DFT results

Calculations on scandium tin bismuth nitride (Sc4SnBiN2) (P-6m2, #187) with DFT (r2SCAN) yield an Im ε_inter at ħω = 0.5 eV of 38, an Im ε_inter at ħω = 0.75 eV of 52, an Im ε_inter at ħω = 1 eV of 43, an Im ε_inter at ħω = 1.25 eV of 31, an Im ε_inter at ħω = 1.5 eV of 15 and an Im ε_inter at ħω = 2 eV of 12.